compound & symmetry & theory & remark & result \\
\hline
Ba8Ta16PoO24(PO3)(PO4)15 & P1 & r2SCAN meta-GGA & - & unit cell volume (128 atoms) 1825 Å³ \\
SnCoGe & F-43m, no. 216 & r2SCAN+rVV10 & - & unit cell volume 202.2 Å³; number of formula units Z 4 \\
CsCoFeF$_{6}$ & C2/m, no. 12 & r2SCAN+U & - & unit cell volume (36 atoms) 572.0 Å³ \\
Cr & I-43m & DFT-LDA & - & unit cell volume (58 atoms) 645.8 Å³ \\
Ga$_{6}$O$_{3}$N$_{4}$ & Imm2, no. 44 & r2SCAN meta-GGA & - & unit cell volume (26 atoms) 325.0 Å³ \\
TiPd$_{2}$ & I4/mmm, no. 139 & vdW-DF2 & - & unit cell volume (6 atoms) 101.0 Å³ \\
Sc$_{2}$GaN$_{3}$ & I4/mmm, no. 139 & PET-OMAD-S (machine-learned potential) & - & unit cell volume (Z = 2) 127.9 Å³ \\
ScInAl & P-6m2, no. 187 & DFT-LDA & - & unit cell volume (3 atoms) 57.78 Å³ \\
Au3NbS3Te & R3m & MS1 & - & unit cell volume (hexagonal axes) 630.5 Å³; number of formula units Z 3; volume per atom 26.27 Å³ \\
Ga$_{4}$B$_{9}$N$_{9}$S$_{4}$ & P3m1, no. 156 & r2SCAN+rVV10 & - & unit cell volume (Z = 2) 696.3 Å³; volume per atom 13.39 Å³ \\
BiSbSeTe$_{2}$ & Cm, no. 8 & PBE+D3(BJ) & - & unit cell volume (20 atoms) 611.0 Å³ \\
La$_{2}$Rh$_{4}$Ge$_{3}$Sb & P-4m2, no. 115 & r2SCAN meta-GGA & - & unit cell volume (10 atoms) 193.5 Å³ \\
SrAu$_{5}$Zn & Imm2, no. 44 & r2SCAN meta-GGA & - & unit cell volume 275.9 Å³; number of formula units Z 2 \\
SrSn$_{2}$Se$_{4}$ & Fdd2, no. 43 & r2SCAN+rVV10 & it relaxed far from the starting structure & unit cell volume 6711 Å³; number of atoms in the cell 224; volume per atom 29.96 Å³ \\
Ti$_{5}$Cr$_{3}$ & P4/mmm, no. 123 & GGA-PBEsol & - & unit cell volume (8 atoms) 114.3 Å³ \\
AgTlGeF$_{6}$ & F-43m, no. 216 & r2SCAN+rVV10 & - & unit cell volume (Z = 4) 599.0 Å³ \\
ScTi$_{2}$As & Cmcm, no. 63 & GGA-PBEsol & - & unit cell volume (16 atoms) 278.5 Å³ \\
SrMgGa$_{4}$ & P-6m2, no. 187 & PET-OMAD-S (machine-learned potential) & - & unit cell volume 123.7 Å³; number of formula units Z 1 \\
NaCl-type sodium hydride & - & PBE+D4 & - & unit cell volume 110.1 Å³; number of atoms in the cell 8 \\
AgAu$_{2}$TeSe$_{3}$I & Cm, no. 8 & GGA-PBEsol & - & unit cell volume (Z = 2) 430.6 Å³ \\
Fr$_{3}$FeF$_{6}$ & Fm-3m, no. 225 & r2SCAN+U & - & unit cell volume (Z = 4) 895.6 Å³ \\
Cu$_{2}$MnI$_{4}$ & I-42m, no. 121 & r2SCAN+U+rVV10 & - & unit cell volume (Z = 2) 437.9 Å³ \\
NaBeAs & P6$_{3}$/mmc, no. 194 & PET-OMAD-S (machine-learned potential) & - & unit cell volume (Z = 2) 111.5 Å³ \\
Sc5AsS4 & Immm & r2SCAN meta-GGA & - & unit cell volume 365.1 Å³; number of formula units Z 2 \\